DFT (PBEsol) run on Sc3Cu2Al in P4/mmm finished: unit-cell volume = 104.0 Å³, number of atoms in the cell = 6, volume per atom = 17.33 Å³